compound & symmetry & theory & result \\
\hline
Ni$_2$P & I4/mcm, no. 140 & DFT-r2SCAN & unit-cell volume (12 atoms) 137.9 Å³ \\
Y8Si & P-3m1 & DFT-r2SCAN & unit-cell volume 287.5 Å³; number of atoms in the cell 9 \\